Al4 Sr1 Zn3 [P4/mmm, #123] by DFT-r2SCAN -> reflection dip wavelength λ_dip 720 nm, dip reflectance 48 %
Ni3SnSe4 [C2] by DFT-r2SCAN -> ΔHf -0.3 eV/atom
Fe1 Rh4 Ti5 [P4/mmm, #123] by DFT-r2SCAN -> Im ε_inter at ħω = 0.5 eV 75, Im ε_inter at ħω = 0.75 eV 59, Im ε_inter at ħω = 1 eV 37, Im ε_inter at ħω = 1.25 eV 33, Im ε_inter at ħω = 1.5 eV 27, Im ε_inter at ħω = 2 eV 18
Al3 Co1 [Pnma, #62] by DFT-r2SCAN (remark: metallic, and in good metals electrons carry most of the heat) -> K/G 2.25, longitudinal sound velocity vL 7.00 km s⁻¹, transverse wave speed cT 3.70 km s⁻¹, vm 4.13 km s⁻¹, ΘD 510 K, minimum lattice thermal conductivity 1.4 W m⁻¹ K⁻¹